compound & symmetry & case & theory & result \\
\hline
Ta5Rh4Pt(101) slab & P4/mmm, no. 123 & film 11.2 angstroms in thickness & DFT-r2SCAN & average nearest-neighbor distance 2.693 Å; film thickness measured between the outermost atomic centers 10.41 Å; shortest interatomic distance d_min 2.612 Å \\
Ti6IrAu & Pm-3, no. 200 & - & DFT-r2SCAN & intraband plasma frequency 3.00 eV; root-mean-square Fermi velocity 2.77 ×10⁵ m/s; ρλ 16.3 ×10⁻¹⁶ Ω m²; current spin polarization 18 % \\
SrPt2AlGe & P4/nmm, no. 129 & - & DFT-r2SCAN & absorptive part of the interband relative permittivity at 3 eV 6.6; absorptive part of the interband relative permittivity at 5 eV 5.0 \\
Ba3Zr2O7 & I4/mmm & - & r2SCAN+rVV10 & degree of elongation of the equilibrium particle shape 1; flatness of the equilibrium crystal habit 1.53; percentage area of the main crystallographic form in the equilibrium habit 43 %; average surface energy γ_avg of the Wulff particle 1.05 J m-2; E_f of a 5 nm nanoparticle -3.398 eV per atom; equilibrium morphology sphericity 0.868 \\